Calculated properties

CsLaTe₂ (space group R3m, #160) by MACE-MPA-0 (machine-learned potential) => unit-cell volume (hexagonal axes, Z = 3) 534.8 Å³
Ge₃Si (space group P4̄m2, #115) by GFN1-xTB (tight binding) => unit-cell volume 94.88 Å³, number of formula units Z 1
IrCuN₄ (space group Cmmm, #65) by DFT-r2SCAN => unit-cell volume (Z = 2) 121.8 Å³, volume per atom 10.15 Å³
BiPd (space group Cmc2₁, #36) by PET-OMAD-S (machine-learned potential) => unit-cell volume 667.4 Å³, number of atoms in the cell 32
Hf₃Ti₂N₅ (space group I4/mmm, #139) by LAK => unit-cell volume 221.7 Å³, number of atoms in the cell 20, volume per atom 11.08 Å³
SrMgSbCl (space group R-3m) by r²SCAN+rVV10 => unit-cell volume (hexagonal axes) 702.5 Å³, number of formula units Z 6
GaAlN₂ (space group F4̄3m, #216) by DFT-r2SCAN => unit-cell volume (64 atoms) 697.6 Å³, volume per atom 10.90 Å³
NH4HPI3 (space group P-1) by r²SCAN+D4 => unit-cell volume 437.6 Å³, number of atoms in the cell 20, volume per atom 21.88 Å³